Ba2Ir3O9 in I23 / r2SCAN / net spin moment: 0.00 μ_B/atom
NaLiIn2Te4 in I-4 / PBEsol / stiffness matrix element C13: 21.79 GPa / stiffness matrix element C33: 28.12 GPa / stiffness matrix element C44: 10.48 GPa / Poisson's ratio (Voigt–Reuss–Hill average): 0.370 / polycrystalline longitudinal sound velocity: 2.707 km/s / transverse acoustic velocity vT in polycrystalline form: 1.230 km/s
HgC4N2H4Cl2 in Imma / r2SCAN+rVV10 shifted to the HSE06 gap / direct absorption onset at α = 1 μm⁻¹: 3.60 eV / calculated absorption onset energy minus bandgap: 0.18 eV / direct absorption onset at α = 10 μm⁻¹: 4.91 eV / α_direct at λ = 589 nm: 0.00 per μm / theoretical maximum power conversion efficiency of a 0.5 μm thick solar cell from direct absorption: 0.8 %
MgAlCrS4 in #74 / r2SCAN + spin-orbit coupling / magnetocrystalline anisotropy coefficient: 0.023 MJ/m³ / E_MAE: 0.019 meV per magnetic atom
Sr2YbAmO6 in #14 / r2SCAN / net spin moment: 0.00 μ_B/atom
Ag2CdSnSe2S2 in #42 / r2SCAN+rVV10 and r2SCAN / ⟨ε∞⟩: 8.11
La6YAl2 in #12 / r2SCAN / bulk modulus B0: 32 GPa
Y5ZnTe4 in I4/m, (001) surface / r2SCAN / WF: 3.22 eV